DFT results

Mn1 Pb4 Se4 Te1 (#82) was studied in PET-OMat-S (machine-learned potential), where its volume of the unit cell equals 624.5 Å³, its number of formula units Z equals 2 and its volume per atom equals 31.23 Å³.

Within rev-vdW-DF2, Br2 Pt1 Te1 (#11) is found to have a volume of the unit cell (8 atoms) of 233.4 Å³ and a volume per atom of 29.18 Å³.

Within SG4, As2 Ba1 Na4 (#166) is found to have a volume of the unit cell (hexagonal axes, 21 atoms) of 557.9 Å³ and a volume per atom of 26.57 Å³.

Within DFT (r2SCAN), As2 Gd1 Mn2 O2 Pu1 (#99) is found to have a volume of the unit cell of 141.8 Å³ and a number of formula units Z of 1.

Within B3LYP, Hf1 O3 Sr1 (#62) is found to have a volume of the unit cell (20 atoms) of 279.4 Å³.

Ge1 Hf1 O7 Y2 (#8) was studied in DFT (PBEsol), where its volume of the unit cell equals 328.2 Å³ and its number of atoms in the cell equals 22.

P5 Sc4 Zr1 (#71) was studied in DFT (r2SCAN), where its volume of the unit cell equals 373.4 Å³ and its number of atoms in the cell equals 20.

F6 Na1 Rb2 Zn1 (#225) was studied in PET-MAD-S 1.6 (machine-learned potential), where its volume of the unit cell (Z = 4) equals 592.9 Å³.

Within DFT (LDA), Cu1 In4 Ni1 (#123) is found to have a volume of the unit cell (6 atoms) of 114.9 Å³.

Within DFT (PBEsol), CdSnAsSb (R3m) is found to have a volume of the unit cell (hexagonal axes, 12 atoms) of 371.1 Å³.

NiCoS2 (P-4m2) was studied in rVV10, where its volume of the unit cell (Z = 1) equals 66.64 Å³ and its volume per atom equals 16.66 Å³.

Within optPBE-vdW, C1 Hg1 P2 (#14) is found to have a volume of the unit cell (16 atoms) of 404.8 Å³.

Within DFT (r2SCAN), ZnMoN2 (P-3m1) is found to have a volume of the unit cell of 161.5 Å³, a number of atoms in the cell of 16 and a volume per atom of 10.09 Å³.

Within hybrid DFT (HSE06), Pd1 Ta4 (#87) is found to have a volume of the unit cell of 174.5 Å³, a number of atoms in the cell of 10 and a volume per atom of 17.45 Å³.

Cs1 P2 S6 Sb1 (#4) was studied in DFT (r2SCAN), where its volume of the unit cell (20 atoms) equals 564.6 Å³ and its volume per atom equals 28.23 Å³.

LaFeAl4 (Pmma) was studied in DFT (r2SCAN), where its volume of the unit cell (Z = 2) equals 218.7 Å³.

KIr2P2 (I4/mmm) was studied in DFT (r2SCAN), where its volume of the unit cell equals 202.6 Å³ and its number of atoms in the cell equals 10.

Within MACE-MPA-0 (machine-learned potential), B1 Zr1 (#63) is found to have a volume of the unit cell (Z = 4) of 108.2 Å³.

Ga2 Y1 (#191) was studied in PET-MAD-S 1.6 (machine-learned potential), where its volume of the unit cell (3 atoms) equals 62.06 Å³ and its volume per atom equals 20.69 Å³.

Within DFT (r2SCAN), Ba8 Mg1 (#139) is found to have a volume of the unit cell (Z = 2) of 1097 Å³.

Within r2SCAN+rVV10, Sb1 Te3 Y3 (#160) is found to have a volume of the unit cell (hexagonal axes) of 696.4 Å³ and a number of atoms in the cell of 21.

Sr4SeSTe2 (Pmm2) was studied in DFT (PBEsol), where its volume of the unit cell equals 256.4 Å³ and its number of formula units Z equals 1.

La2 Ni1 Pt4 Si3 (#115) was studied in DFT (r2SCAN), where its volume of the unit cell equals 181.5 Å³ and its number of atoms in the cell equals 10.

Sc3Sb2Te (P-3m1) was studied in hybrid DFT (HSE06), where its volume of the unit cell (Z = 1) equals 151.4 Å³.

Within DFT (PBEsol), calcite-type ScBO3 (#167) is found to have a volume of the unit cell (hexagonal axes) of 299.3 Å³ and a number of atoms in the cell of 30.

Within r2SCAN+U+rVV10, MnPa6Cl15 (Fmm2) is found to have a volume of the unit cell (88 atoms) of 2570 Å³.

Within DFT (r2SCAN), Pd1 Pt7 Zn3 (#8) is found to have a volume of the unit cell of 326.7 Å³ and a number of atoms in the cell of 22.

CdZnS2 (P3m1) was studied in DFT (r2SCAN), where its volume of the unit cell (16 atoms) equals 358.4 Å³ and its volume per atom equals 22.40 Å³.

Within DFT (PBEsol), CaGeSe2O8 (R-3m) is found to have a volume of the unit cell (hexagonal axes) of 490.2 Å³, a number of formula units Z of 3 and a volume per atom of 13.62 Å³.

Within DFT (PBEsol), Cd1 Hf2 Mg1 O6 (#146) is found to have a volume of the unit cell (hexagonal axes) of 362.7 Å³ and a number of atoms in the cell of 30.

Within PET-MAD-S 1.6 (machine-learned potential), C1 Mo1 Nb1 Ru1 (#187) is found to have a volume of the unit cell (8 atoms) of 106.1 Å³.

MgFe2O4 (Fd-3m) was studied in r2SCAN+U, where its volume of the unit cell equals 607.0 Å³ and its number of atoms in the cell equals 56.